orthorhombic BaAuSi (No. 71) by r2SCAN -> volume of the unit cell 331.2 Å³, number of atoms in the cell 12
tetragonal SrAgZnSi2 (No. 119) by r2SCAN -> unit-cell volume 195.6 Å³, number of formula units Z 2
Cu3Ag2Sn (Amm2) by PBEsol -> volume of the unit cell 178.7 Å³, number of atoms in the cell 12
rhombohedral Hf5H3 (No. 166) by r2SCAN -> volume of the unit cell (hexagonal axes) 710.9 Å³, number of atoms in the cell 48
Pd5B (I4/mmm) by PET-OMAD-S (machine-learned potential) -> cell volume 163.9 Å³, number of atoms in the cell 12
wurtzite magnesium oxide (No. 186) by PBE -> cell volume V (Z = 2) 48.56 Å³, volume per atom 12.14 Å³
Mg2PtSn (P63/mmc) by r2SCAN -> volume of the unit cell (Z = 2) 155.9 Å³
TiPtCu (P4/nmm) by r2SCAN -> conventional cell volume 87.26 Å³, number of atoms in the cell 6